Compound & Symmetry & Functional & Total magnetic moment per formula unit [μB] \\
\hline
trigonal Ba₈Bi₃C₆H₆Te₃I₄F₁₅ & P3, no. 143 & rev-vdW-DF2 & 0.00 \\
cubic CrCo₂Si & Fm3̄m, no. 225 & r2SCAN meta-GGA & 4.0 \\